DFT results

Crystal & Symmetry & System & Theory & Remark & Result \\
\hline
a-Ge$_{0.33}$Te$_{0.39}$Se$_{0.28}$ & - & - & r²SCAN+rVV10 & a learned potential made the glass & gravimetric density 4.989 g/cm^3; E-modulus 22.130 GPa; average CN 2.680; mean bond distance 2.544 Å; energy of formation from the elements -0.049 eV/atom \\
LaZn3Si2 & C2/m & - & DFT-r2SCAN & - & C$_{11}$ 120 GPa; C$_{12}$ 58.7 GPa; C$_{13}$ 66.5 GPa; C$_{22}$ 123 GPa; C$_{23}$ 50.1 GPa; C$_{33}$ 123 GPa \\
BaWN3 & C2/m & - & r²SCAN + SOC & The undoped crystal's own electrons and holes change the coefficient by 10 μV/K or more up to 10¹⁸ per cm³ at 900 K, and the second set's often at heavier doping and lower temperature too. Those values hang on the gap, and on giving electrons and holes the same relaxation time. r2SCAN usually makes a gap too narrow. HSE06 gives these bands a gap of 2.02 eV & intrinsic electrical conductivity divided by the relaxation time at 900 K 0.0028 ×10¹⁸ per Ω m s \\
tetragonal In$_3$P$_2$As & I-4m2 & - & MACE-MPA-0 (machine-learned potential) & - & wavenumber of the lowest-lying optical phonon at the Brillouin zone centre (negative if imaginary) 60.82 cm-1 \\
monoclinic CaCrO$_5$P & C2/c & - & r²SCAN+U & - & AFM–PM transition temperature T$_N$ 39 K; mean-field ordering temperature 149 K; Curie-Weiss temperature θ$_{CW}$ -145 K; magnon bandwidth W 26 meV; largest spin-wave velocity 13 km/s; smallest spin wave velocity 1.9 km/s \\
orthorhombic Al$_2$IrCa & Pnma & - & DFT-r2SCAN & - & Ir–Al nearest-neighbor distance 2.53 Å; Ca–Ir nearest-neighbor distance 2.88 Å \\
triclinic GaAl$_5$As$_5$Se & P1 & on the lattice of ScAl5As5Se & vdW-DF3-opt2 & - & DOS within ~0.4 eV of E$_F$ 0.350 states/eV per atom \\
monoclinic InAuAs$_2$ & P2/m & - & DFT-r2SCAN & - & bare intraband plasma frequency ħω_p 5.71 eV; lowest bare plasma energy over all polarisations 3.99 eV; energy of the lowest plasmon mode 15.02 eV; Q$_{LSP}$ (−ε′/ε″) at 633 nm 0.29; solar absorptance at zero transmittance 34 %; daylight transmittance of a 10 nm film 19 % \\
cubic ordered Mg$_{0.25}$Hg$_{0.75}$Se & P-43m & - & r²SCAN+rVV10 & may be too low, without LO-TO splitting & frequency of the highest phonon mode 292 cm-1 \\
hexagonal CaB$_2$C$_6$ & P6/mmm & - & r²SCAN+rVV10 & - & E$_f$ -0.21 eV/atom \\
monoclinic UPb$_2$Cs$_2$Te$_6$ & C2/m & - & r²SCAN+rVV10 & - & convex hull distance ΔE$_{hull}$ 97 meV/atom; E$_{coh}$ 3.40 eV/atom; volumetric mass density 5.89 g/cm^3; SOC-corrected formation energy -0.774 eV/atom \\
monoclinic MnAg$_2$Na$_2$Cl$_6$ & C2/m & - & DFT-HSE06 & - & largest magnitude of the magnetisation integrated over one Mn-centred atomic sphere 4.49 Bohr magnetons \\
orthorhombic Sn$_8$CuLa$_4$ & Pmm2 & - & DFT-r2SCAN & - & bulk elastic modulus 57 GPa \\
Ca4Au2N & I4/mmm & - & DFT-r2SCAN & - & plasma frequency ω$_p$ 2.87 eV; r.m.s. Fermi speed 4.96 ×10⁵ m/s; ρλ 32.0 ×10⁻¹⁶ Ω m²; plasma frequency along the direction where it is lowest 2.49 eV; maximum plasma energy ħω_p 3.04 eV; ρ × λ (best axis) 28.2 ×10⁻¹⁶ Ω m² \\
rhombohedral Y$_3$N$_2$ & R-3m & - & r²SCAN+D4 & - & cell volume per atom 18.4 A^3/atom \\
hexagonal TiS$_2$ & P6$_3$mc & sheet, 2 layers & HSE06+D3 & - & mean nearest-neighbour distance 2.407 Å; thickness excluding van der Waals radii 8.786 Å; mean interlayer spacing ⟨d⟩ 5.981 Å \\